Mg3Ti4N2 in P6_3/mmc, hexagonal | r2SCAN | net spin moment 0.00 μB per atom
Tl2CO3 in C2/m, electrons | HSE06 + spin-orbit coupling | absolute Seebeck coefficient S(T = 600 K) at doping level N = 1e+18 cm⁻³ -587 μV/K | absolute Seebeck coefficient S(T = 600 K) at doping level N = 1e+19 cm⁻³ -390 μV/K | absolute Seebeck coefficient S(T = 600 K) at doping level N = 1e+20 cm⁻³ -203 μV/K | absolute Seebeck coefficient S(T = 600 K) at doping level N = 1e+21 cm⁻³ -76 μV/K
Pd5SnGe in P4/mmm, tetragonal, Mg_Sn center, 1 out of 4 | r2SCAN | substitutional energy -0.18 eV
Fe19Ga9O40 in C2 | r2SCAN+U | maximum local moment m_max 3.95 μ_B | net magnetization 0.97 T | energy of the lowest non-ferromagnetic order relative to the ferromagnetic state -101.9 meV per magnetic atom
LiAgCu4Ga2S8 in Amm2, at 10 GPa | r2SCAN | cell volume per atom 16.9 Å^3/atom
CaGeF6 in R-3, rhombohedral, T/K = 300 | r2SCAN | cubic-to-harmonic force ratio in percent at classical thermal displacements 17 | percentage contribution of four-phonon processes to the scattering of heat-carrying phonons 34 | percent of lattice heat conduction due to interband phonon tunneling 22
BaAg2GeSe2S2 in C2, monoclinic | r2SCAN+rVV10 | dE_g/dP -33.3 meV/GPa | calculated band gap volume deformation potential 1.33 eV | calculated slope of the minimum direct gap vs. ln(V/V_0) 1.69 eV | bulk modulus under hydrostatic loading 40.0 GPa
MgRuPtAl in F-43m | r2SCAN | cell volume per atom 14.1 Å^3/atom
terbium disulfide (TbS2) in P2_1/c, monoclinic, T/K = 300 | r2SCAN | a-axis phonon thermal conductivity κ_ph 2.8 W/(m·K) | b-axis lattice thermal conductivity 3.0 W/(m·K) | c-axis phonon thermal conductivity k_ph 2.9 W/(m·K)
CsRb3Hg4Br12 in R32, rhombohedral | r2SCAN+rVV10 | average partial charge on cesium by Bader partitioning 0.88 e | average partial charge on rubidium by Bader partitioning 0.86 e | average partial charge on mercury by Bader partitioning 0.69 e | average partial charge on bromine by Bader partitioning -0.52 e
AgMnTe3 in R-3 | r2SCAN+rVV10 | ρλ along the worst axis 26.6 ×10⁻¹⁶ Ω m² | spin polarization of the current 27 %
PrMnO3 in Pnma, orthorhombic | r2SCAN+U (remark: 4f levels left out) | total mag. moment w/o 4f contribution 4 μB per formula unit | non-4f contribution to the magnetisation 0.76 T | spin polarization P at E_F (%, excl. 4f moments) 100
LiBaScCl6 in P-31c, trigonal | r2SCAN+rVV10 | d_NN(Sc–Cl) 2.49 Å | d_NN(Li–Cl) 2.54 Å | d_NN(Ba–Cl) 3.06 Å
AgCdInS3 in Cm, monoclinic | r2SCAN-L | average ¹¹³Cd isotropic shielding 3172 ppm | range of ¹¹³Cd NMR shieldings across sites 0 ppm
AgIn3P2Te2 in P-4m2 | GAM | single-crystal elastic constant C44 20.99 GPa | VRH Poisson's ratio 0.294 | longitudinal wave velocity of the polycrystalline aggregate 3.565 km s⁻¹ | shear sound speed (polycrystalline) 1.927 km s⁻¹ | θ_D from the mean sound velocity 202.8 K
Be2SnSiP4 in I-4 | r2SCAN | mean Bader basin volume V_Bader of Be 2.4 Å^3 | mean Bader basin volume V_Bader of Sn 20.5 Å^3 | mean Bader basin volume V_Bader of Si 9.0 Å^3 | mean Bader basin volume V_Bader of P 27.9 Å^3